r2SCAN+U gives BaZnCrF7 in P2_1/c a hole effective mass perpendicular to the ab plane of 33 mₑ.
DFT (r2SCAN) predicts that Y3AgO6 in P-1 has an effective hole mass along a direction 2 degrees from the crystallographic b axis of 0.73 mₑ, a hole eff. mass (4° from a) of 8.6 mₑ and a mh* (3° from c*) of 27 mₑ.
r2SCAN+rVV10 predicts that Ba5Al2S8 in Cmce has a hole effective mass along c of 0.87 mₑ, a hole effective mass along [100] of 5.0 mₑ and an effective mass of holes in the b direction of 24 mₑ.
r2SCAN+U+rVV10 gives TlBiMnBr6 in P-31c an ab-plane hole mass of 1.8 mₑ and a hole effective mass along c of 1.4 mₑ.
r2SCAN+rVV10 predicts that C6H4Ag2N4 in P2_1/c has a hole mass 20° off the bc-plane normal of 1.7 mₑ, an effective mass of holes in the b direction of 2.8 mₑ and a hole mass 20° off the c-axis of 10 mₑ.
DFT (r2SCAN) predicts that CaBPO5 in P3_121 has an ab-plane hole mass of 12 mₑ and a hole effective mass along c of 0.55 mₑ.
DFT (r2SCAN) gives Mg3HfZr2N6 in C2/m a hole mass 19° off [10−1] of 0.81 mₑ, an effective mass of holes in the b direction of 0.95 mₑ and a hole mass 22° off [101] of 0.96 mₑ.
DFT (r2SCAN) predicts that CsIn(HPO4)2 in P2_1/c has a hole effective mass along [100] of 3.7 mₑ and an effective mass of holes in the b direction of 4.8 mₑ.
DFT (r2SCAN) gives Cu2P7 in C2/m a hole mass 21° off the c-axis of 0.41 mₑ, a hole mass 21° off the bc-plane normal of 0.72 mₑ and an effective mass of holes in the b direction of 0.78 mₑ.
DFT (r2SCAN) gives NaNpO(PO4) in C2/c a hole effective mass along c of 1.7 mₑ, an effective mass of holes in the b direction of 34 mₑ and a hole effective mass perpendicular to the bc plane of 39 mₑ.
DFT (r2SCAN) gives LaYV2O8 in I-4m2 an ab-plane hole mass of 2.4 mₑ and a hole effective mass along c of 4.5 mₑ.
r2SCAN+rVV10 predicts that Hg3CdS4 in Pmn21 has a hole effective mass along [100] of 0.86 mₑ, an effective mass of holes in the b direction of 0.87 mₑ and a hole effective mass along c of 1.3 mₑ.
DFT (r2SCAN) predicts that SrNp2N4 in I4_1/amd has an ab-plane hole mass of 3.0 mₑ and a hole effective mass along c of 2.6 mₑ.
DFT (r2SCAN) predicts that Li2SmSbS4 in P2/m has a hole mass 15° off the c-axis of 0.18 mₑ, a hole mass 15° off the bc-plane normal of 0.64 mₑ and an effective mass of holes in the b direction of 1.0 mₑ.
DFT (r2SCAN) predicts that TlInSiF6 in P3m1 has an ab-plane hole mass of 2.6 mₑ and a hole effective mass along c of 26 mₑ.
r2SCAN+U predicts that Fr2MnF4 in I4/mmm has an ab-plane hole mass of 26 mₑ and a hole effective mass along c of 35 mₑ.